CoSbF6 (P-1) / r2SCAN+U+rVV10 / unit cell volume: 211.0 Å³ / number of formula units Z: 2
TiRuAl2 (F-43m) / r²SCAN / unit cell volume (Z = 4): 229.0 Å³ / volume per atom: 14.31 Å³
KBe4As3 (P4/mmm) / r²SCAN / unit cell volume (Z = 1): 139.5 Å³
MgNi3CoO8 (P-1) / r2SCAN+U / unit cell volume (Z = 1): 131.4 Å³ / volume per atom: 10.11 Å³
TiCr6Ge6 (P6/mmm) / GGA-PBE / unit cell volume: 179.9 Å³ / number of formula units Z: 1
NaW2O6 (P4/m) / r²SCAN / unit cell volume (45 atoms): 572.0 Å³ / volume per atom: 12.71 Å³
Ni3PdSn3 (Cm) / GGA-PBEsol / unit cell volume (14 atoms): 228.0 Å³
SrCaIr3Rh (R-3m) / SG4 / unit cell volume (hexagonal axes, Z = 6): 649.0 Å³ / volume per atom: 18.03 Å³
LiBa2LuSi2 (P-4m2) / r²SCAN / unit cell volume: 175.0 Å³ / number of atoms in the cell: 6
Al2AsSb (P3m1) / r²SCAN / unit cell volume (4 atoms): 104.4 Å³
CaMg (R-3m) / PET-OMat-S (machine-learned potential) / unit cell volume (hexagonal axes, 6 atoms): 195.6 Å³
NaInSe2 (R-3m) / DFT-LDA / unit cell volume (hexagonal axes, 12 atoms): 277.7 Å³
Pu3Al (Pm-3m) / r²SCAN / unit cell volume: 100.2 Å³ / number of atoms in the cell: 4
MgZnZr2O6 (Cm) / MACE-MPA-0 (machine-learned potential) / unit cell volume: 229.1 Å³ / number of formula units Z: 2
Au2SeCl2 (P-1) / r2SCAN+rVV10 / unit cell volume: 231.8 Å³ / number of formula units Z: 2
In2Ga3AlAs6 (P1) / GGA-PBEsol (remark: doubtful: it relaxed to a cell whose proportions differ from the given one's by over 8%) / unit cell volume: 293.1 Å³ / number of formula units Z: 1
Pt2Ag (Cmmm) / GGA-PBEsol (remark: doubtful: it relaxed to a cell whose proportions differ from the given one's by over 8%) / unit cell volume: 184.9 Å³ / number of atoms in the cell: 12
WC (Cmcm) / DFT-LDA / unit cell volume: 86.94 Å³ / number of formula units Z: 4 / volume per atom: 10.87 Å³
Cd2ZrO4 (P4322) / MACE-MPA-0 (machine-learned potential) / unit cell volume: 416.2 Å³ / number of atoms in the cell: 28
In3AlGa2N6 (P31m) / PET-OMat-S (machine-learned potential) / unit cell volume (Z = 1): 164.2 Å³ / volume per atom: 13.69 Å³
Li4Ga4Al2SnGe (Cm) / PET-OMat-S (machine-learned potential) / unit cell volume: 451.7 Å³ / number of formula units Z: 2 / volume per atom: 18.82 Å³
L12 Ni3Si / r²SCAN / unit cell volume: 41.59 Å³ / number of formula units Z: 1
Y2Ag2Ga (Cmmm) / MACE-MPA-0 (machine-learned potential) / unit cell volume (10 atoms): 227.7 Å³
CaCo2ZnGe2 (P-3m1) / r²SCAN / unit cell volume (Z = 1): 96.72 Å³ / volume per atom: 16.12 Å³